Computed values

r²SCAN predicts that orthorhombic Sr5NbN5 [Pbcm] has a vib. entropy (50 K) of 26 J/(mol K), a vib. entropy (100 K) of 91 J/(mol K), a vib. entropy (200 K) of 208 J/(mol K), a vib. entropy (298 K) of 296 J/(mol K), a vib. entropy (600 K) of 471 J/(mol K) and a vib. entropy (1000 K) of 606 J/(mol K).